CmB12 in Fm-3m by DFT-r2SCAN → cell volume 423.8 Å³, number of atoms in the cell 52
C$_4$CrTaTi$_4$ in P3m1, #156 by HISS (remark: doubtful) → unit cell volume (10 atoms) 119.9 Å³
Mg3ZnO4 in Pm-3m by DFT (LDA) → conventional cell volume 73.68 Å³, number of formula units Z 1
Li5NbO5 in C2/m by SevenNet-0 (machine-learned potential) → volume of the conventional unit cell 223.0 Å³, number of formula units Z 2
BiCY$_3$ in P4/mbm, #127 by DFT-r2SCAN → volume of the conventional unit cell (Z = 2) 237.6 Å³
NiPb$_3$Tb$_5$ in P6$_3$/mcm, #193 by DFT-PBE → volume of the unit cell 494.3 Å³, number of formula units Z 2, volume per atom 27.46 Å³
GaPtTi in P6$_3$/mmc, #194 by DFT-PBEsol → cell volume (Z = 2) 89.57 Å³
C16H16N2O3 in P-1 by r2SCAN+rVV10 → cell volume V 628.3 Å³, number of formula units Z 2
At$_2$FY in Cm, #8 by rVV10 → conventional cell volume 241.1 Å³, number of atoms in the cell 8
Cd$_7$CuHg$_{24}$Se$_{32}$ in Cm, #8 by r2SCAN+rVV10 → cell volume (128 atoms) 3651 Å³
AlAsGaN in P3m1, #156 by PET-MAD-S 1.6 (machine-learned potential) → volume of the conventional unit cell 66.00 Å³, number of atoms in the cell 4
As$_4$Ga$_4$InSb in Cm, #8 by DFT-PBEsol → cell volume 497.7 Å³, number of atoms in the cell 20
ScMnNi4In2 in R-3m by MACE-MPA-0 (machine-learned potential) → cell volume V (hexagonal axes, 24 atoms) 354.7 Å³, volume per atom 14.78 Å³
AuCaN in P4$_2$/mmc, #131 by DFT-r2SCAN → volume of the unit cell 105.6 Å³, number of formula units Z 2
MAX-phase InNZr$_2$ by r2SCAN+rVV10 → volume of the conventional unit cell 138.6 Å³, number of formula units Z 2
LaAgTi2O6 in P4/mmm by r2SCAN+D3(BJ) → unit cell volume 116.1 Å³, number of atoms in the cell 10